DFT results

| compound | space group | theory | transport spin polarization P_t [%] |
|---|---|---|---|
| Rb3Pt2O6 | R-3 | r2SCAN | -100 |
| Rb2Np2S5 | Cmce | r2SCAN+rVV10 | 100 |
| K4MnNp3Te8 | R-3m | r2SCAN+rVV10 | 100 |
| K3Pu3SbSe8 | R-3m | r2SCAN+rVV10 | 100 |
| Ba3Zn2NpO9 | P-3m1 | r2SCAN | -100 |